First-principles data

Q: What does r2SCAN give for trigonal Cs3BiPa2O9 (cesium bismuth protactinium oxide) (space group P-3m1)?
A: The electron mass (in the ab plane) is 4.4 m_e and the electron mass (along c) is 11 m_e.

Task: estimate the r²SCAN+rVV10 result for triclinic C18H24Cl2N4O2 (space group P-1).
Answer: electron mass (at 5° from a) 2.5 m_e and electron mass (at 15° from c) 5.1 m_e

Task: estimate the r²SCAN+rVV10 result for triclinic C10H20CuN2O4 (space group P1).
Answer: electron mass (at 15° from the normal to the ac plane) 15 m_e

Q: What does r²SCAN+rVV10 give for monoclinic C6H6O2S (space group P21/c)?
A: The electron mass (at 2° from a) is 1.8 m_e, the electron mass (along b) is 9.2 m_e and the electron mass (at 2° from the normal to the ab plane) is 22 m_e.

Task: estimate the r²SCAN+rVV10 result for orthorhombic Sr2GeS4 (space group Ama2).
Answer: electron mass (along c) 0.49 m_e, electron mass (along a) 0.61 m_e and electron mass (along b) 0.79 m_e

Q: What does r2SCAN give for orthorhombic Na2TbMoO4(PO4) (space group Ibca)?
A: The electron mass (along a) is 2.6 m_e and the electron mass (along c) is 4.0 m_e.

Q: What does r2SCAN give for Ba2SrV2O8 (space group R3m)?
A: The electron mass (in the ab plane) is 3.1 m_e and the electron mass (along c) is 2.6 m_e.

Q: What does r²SCAN+U give for orthorhombic MnTeO3 (space group Pnma)?
A: The electron mass (along c) is 0.80 m_e, the electron mass (along a) is 1.1 m_e and the electron mass (along b) is 1.1 m_e.